Calculated properties

| Compound | Space group | Functional | Result |
|---|---|---|---|
| LuVIr2SbAs | No. 115 | HSE06 hybrid DFT | unit cell volume 113.3 Å³; number of formula units Z 1 |
| GdBiO3 | R-3 | r2SCAN meta-GGA | volume of the conventional unit cell (hexagonal axes, 30 atoms) 476.7 Å³ |
| Y2Pt2BiSb | R3m | r2SCAN+rVV10 | unit cell volume (hexagonal axes, Z = 3) 436.5 Å³; volume per atom 24.25 Å³ |
| BP | No. 187 | WC | volume of the conventional unit cell 20.56 Å³; number of atoms in the cell 2 |
| K3RbSeTe4 | No. 46 | MACE-MPA-0 (machine-learned potential) | volume of the conventional unit cell 1633 Å³; number of atoms in the cell 36 |
| FeCo2NiPd | No. 2 | DFT (PBEsol) | cell volume (10 atoms) 114.9 Å³ |
| Ca2LiZn3Al4 | No. 115 | r2SCAN+rVV10 | volume of the unit cell 194.1 Å³; number of formula units Z 1 |
| Sc2InYN4 | No. 10 | r2SCAN meta-GGA | unit cell volume 100.1 Å³; number of atoms in the cell 8 |
| Hf2N2Te | I4/mmm | r2SCAN+rVV10 | unit cell volume (10 atoms) 169.5 Å³ |
| BaLa4PtSi4 | No. 63 | r2SCAN meta-GGA | unit cell volume 1094 Å³; number of formula units Z 4; volume per atom 27.36 Å³ |
| Ba2Cu2ZrS5 | No. 12 | r2SCAN meta-GGA | unit cell volume (Z = 2) 446.0 Å³ |
| rocksalt PbTe | No. 225 | DFT (PBEsol) | unit cell volume (Z = 4) 266.5 Å³ |
| Mg3ZnS4 | No. 65 | DFT (PBEsol) | unit cell volume 271.7 Å³; number of formula units Z 2 |
| Li6BiSb | No. 123 | DFT (PBEsol) | cell volume (Z = 1) 141.6 Å³ |
| Ba3SrNi2H8 | Amm2 | HSE06 hybrid DFT | volume of the conventional unit cell 459.9 Å³; number of formula units Z 2; volume per atom 16.42 Å³ |
| Al | - | rVV10 | volume of the conventional unit cell (4 atoms) 65.45 Å³ |
| BaPdAlGa | No. 160 | HSE06 hybrid DFT | unit cell volume (hexagonal axes, 12 atoms) 306.8 Å³; volume per atom 25.56 Å³ |
| Pd4In | No. 187 | PET-OMat-S (machine-learned potential) | cell volume (Z = 2) 166.7 Å³ |
| C5H4N2O2 | P21/m | MACE-MPA-0+D3(BJ) (machine-learned potential) | volume of the unit cell 266.9 Å³; number of formula units Z 2 |
| LaNi2Si2 | I4/mmm | DFT-LDA | cell volume V 155.4 Å³; number of formula units Z 2; volume per atom 15.54 Å³ |
| InGa3As4 | No. 215 | WC | unit cell volume 191.7 Å³; number of formula units Z 1; volume per atom 23.96 Å³ |
| SrTi2ZrO6 | No. 155 | SevenNet-l3i5 (machine-learned potential) | cell volume (hexagonal axes) 356.7 Å³; number of atoms in the cell 30 |
| Pa2AsP | No. 166 | r2SCAN meta-GGA | conventional cell volume (hexagonal axes) 277.4 Å³; number of formula units Z 3 |
| PbFCl-type BaFBr | - | revM06 | volume of the unit cell (6 atoms) 154.1 Å³ |
| La6Pt5Cu | P-1 | r2SCAN meta-GGA | cell volume 299.6 Å³; number of atoms in the cell 12 |
| GaAl2N3 | No. 129 | BLYP | unit-cell volume (12 atoms) 110.0 Å³; volume per atom 9.164 Å³ |
| Ge3As4 | No. 159 | PET-MAD-S 1.6 (machine-learned potential) | unit cell volume (28 atoms) 699.4 Å³; volume per atom 24.98 Å³ |
| HfZr7Au8In4 | No. 38 | DFT (PBEsol) | cell volume V 791.8 Å³; number of formula units Z 2 |
| CoAlCl6 | No. 15 | optB88-vdW | cell volume V (Z = 4) 661.7 Å³ |
| Y2C3N6 | No. 167 | r2SCAN meta-GGA | volume of the conventional unit cell (hexagonal axes) 1071 Å³; number of atoms in the cell 66; volume per atom 16.22 Å³ |
| YZn2Ga2 | No. 129 | r2SCAN meta-GGA | volume of the conventional unit cell 179.0 Å³; number of formula units Z 2 |
| Sc6S5 | C2/m | PET-OMAD-S (machine-learned potential) | volume of the unit cell 394.8 Å³; number of atoms in the cell 22 |